Simulation summary

Calculations on Fe3Rh (space group Pm-3m) (transition: Curie) with PBE linear response, mean field yield a mean-field Curie temperature by linear response of 1476 K.
Calculations on K4MnPd3F12 (space group P-1) (transition: Curie) with r²SCAN linear response yield a mean-field Curie temperature by linear response of 788 K, a Curie-Weiss temperature by linear response of -445 K, a magnon bandwidth by linear response of 316 meV and a spin-wave stiffness by linear response of 1735 meV Å².
Calculations on KFePdF6 (space group F-43m) (transition: Curie) with r²SCAN+U linear response yield a mean-field Curie temperature by linear response of 700 K, a Curie-Weiss temperature by linear response of -417 K, a magnon bandwidth by linear response of 214 meV and a spin-wave stiffness by linear response of 755 meV Å².